crystal; space group; case; theory; result
cubic Ba3Ag4Al4; #217; -; r2SCAN; "energy above the convex hull 60 meV atom⁻¹; crystal binding energy relative to isolated atoms 3.15 eV/atom; electronic DOS g(E_F) 0.99 per eV per atom; Sommerfeld parameter γ from the bare DOS at E_F 25.6 mJ/(mol K²); mass density 5.49 g/cm3"
cubic La3Ga; #221; -; r2SCAN; "energy above the convex hull 72 meV atom⁻¹; crystal binding energy relative to isolated atoms 3.97 eV/atom; electronic DOS g(E_F) 1.44 per eV per atom; Sommerfeld parameter γ from the bare DOS at E_F 13.52 mJ/(mol K²); mass density 6.73 g/cm3"
orthorhombic ZrPt8Al2; #71; -; r2SCAN; "energy above the convex hull 84 meV atom⁻¹; crystal binding energy relative to isolated atoms 6.14 eV/atom; electronic DOS g(E_F) 0.52 per eV per atom; Sommerfeld parameter γ from the bare DOS at E_F 13.6 mJ/(mol K²); mass density 16.33 g/cm3; heat of formation with spin-orbit effects included -0.801 eV/atom"
B19 VPt; #51; -; PBEsol+DMFT; electronic specific-heat coefficient γ 6.482 mJ/(mol K²)
La2PdAgGe2; P-6m2; -; r2SCAN; "energy above the convex hull 17 meV atom⁻¹; crystal binding energy relative to isolated atoms 4.62 eV/atom; electronic DOS g(E_F) 0.39 per eV per atom; Sommerfeld parameter γ from the bare DOS at E_F 5.52 mJ/(mol K²); mass density 7.42 g/cm3"
trigonal PdPtCoTe6; #149; -; PBEsol+DMFT; electronic specific-heat coefficient γ 8.595 mJ/(mol K²)
cubic HfRu3B; #221; -; PBEsol+DMFT; electronic specific-heat coefficient γ 5.745 mJ/(mol K²)
C12H8FeN10; C2/m; -; r2SCAN+rVV10; "entropy of lattice vibrations at 50 K 50 J/(mol K); entropy of lattice vibrations at 100 K 121 J/(mol K); entropy of lattice vibrations at 200 K 254 J/(mol K); entropy of lattice vibrations at 298 K 372 J/(mol K); entropy of lattice vibrations at 600 K 670 J/(mol K); entropy of lattice vibrations at 1000 K 967 J/(mol K)"
tetragonal YScGa6; #123; -; r2SCAN; "energy above the convex hull 31 meV atom⁻¹; crystal binding energy relative to isolated atoms 3.67 eV/atom; electronic DOS g(E_F) 0.43 per eV per atom; Sommerfeld parameter γ from the bare DOS at E_F 8.08 mJ/(mol K²); mass density 6.36 g/cm3"
trigonal ZrNbSnS6; #156; -; PBEsol+DMFT; electronic specific-heat coefficient γ 7.857 mJ/(mol K²)
cubic Na6Fe3(PO4)4; #220; element: Na; a learned potential, harmonic, at constant volume, without any electrons' part, on a structure that the potential relaxed and DFT didn't; MLIP harmonic C_V(298 K) 510 J/(mol K)
Sr3Fe2TiO9; P4/mmm; -; r2SCAN+U; "energy above the convex hull 5 meV atom⁻¹; electronic DOS g(E_F) 0.07 per eV per atom; Sommerfeld parameter γ from the bare DOS at E_F 2.4 mJ/(mol K²); mass density 5.40 g/cm3"